Calculated properties

FeIr2 (Immm)
functional: r2SCAN
unit cell volume (Z = 2): 81.36 Å³

Cd4STe3 (Pmm2)
functional: LDA
volume of the conventional unit cell: 244.8 Å³
number of formula units Z: 1

Pd$_6$SrY (P4/mmm)
functional: r2SCAN
unit cell volume (Z = 2): 286.1 Å³

SeSnTi (P4/nmm)
functional: r2SCAN
conventional cell volume (Z = 2): 122.0 Å³

AlCo$_5$Ga$_4$ (P4/mmm)
functional: PBEsol
cell volume V: 114.1 Å³
number of formula units Z: 1

AuIn$_3$Pt (P2/m)
functional: r2SCAN
unit-cell volume (10 atoms): 213.0 Å³
volume per atom: 21.30 Å³

GeN$_4$O$_2$Si$_2$Ti (P1)
functional: MACE-MPA-0 (machine-learned potential)
unit-cell volume (10 atoms): 134.9 Å³

K3Mo10O30 (C2/m)
functional: r2SCAN+D4
unit cell volume: 1201 Å³
number of formula units Z: 2

NiSn$_2$ (I4/mcm)
functional: r2SCAN
volume of the unit cell (Z = 4): 225.3 Å³
volume per atom: 18.78 Å³

L10 FeNi
functional: PBEsol
cell volume V: 21.51 Å³
number of atoms in the cell: 2
volume per atom: 10.75 Å³

ZrCoGa5 (P4/mmm)
functional: r2SCAN
volume of the conventional unit cell: 110.8 Å³
number of formula units Z: 1

anti-CdCl2-type cesium oxide
functional: r2SCAN+rVV10
volume of the conventional unit cell (hexagonal axes, 9 atoms): 287.0 Å³

Y5SiTe5 (C2/m)
functional: r2SCAN+rVV10
unit cell volume: 673.2 Å³
number of atoms in the cell: 22

KNi2As2 (I4/mmm)
functional: r2SCAN
unit cell volume: 201.0 Å³
number of atoms in the cell: 10
volume per atom: 20.10 Å³

MoSi$_4$W (Cmme)
functional: PBE
cell volume V: 327.2 Å³
number of formula units Z: 4

β-AlAu$_2$Cu
functional: PBEsol
volume of the conventional unit cell (16 atoms): 238.2 Å³